DFT results

GeSi$_2$N$_4$ (space group Cc, #9) by DFT-r2SCAN → volume of the conventional unit cell 619.4 Å³, number of formula units Z 8
Ti$_2$WMoCo$_8$ (space group P3m1, #156) by DFT-r2SCAN (remark: doubtful) → unit cell volume 148.0 Å³, number of atoms in the cell 12, volume per atom 12.33 Å³
Sm$_3$BiO$_6$ (space group Ia$\bar{3}$, #206) by HSEsol → volume of the conventional unit cell (Z = 8) 1286 Å³
H$_2$GaBr$_5$ (space group P1, #1) by PET-OMat-S+D3(BJ) (machine-learned potential) → unit-cell volume 220.2 Å³, number of formula units Z 1, volume per atom 27.53 Å³
Ca$_3$Ni$_8$In (space group R3m, #160) by PET-OMat-S (machine-learned potential) → volume of the unit cell (hexagonal axes) 538.2 Å³, number of formula units Z 3
Rb$_3$V$_5$O$_{14}$ (space group P31m, #157) by DFT-r2SCAN → cell volume 348.7 Å³, number of atoms in the cell 22, volume per atom 15.85 Å³
Cs$_2$NiFeO$_4$ (space group Cmc2$_1$, #36) by r²SCAN+U → volume of the unit cell (32 atoms) 619.2 Å³
ZrTiNi$_2$InSb (space group Fdd2, #43) by DFT-PBEsol → volume of the unit cell (Z = 8) 852.4 Å³